Computed values

Formula; Symmetry; Theory; Remark; ω_max(Γ) [cm-1]
tetragonal SnZn3Co4; I4/mmm, No. 139; SevenNet-0 (machine-learned potential); without LO-TO splitting; 231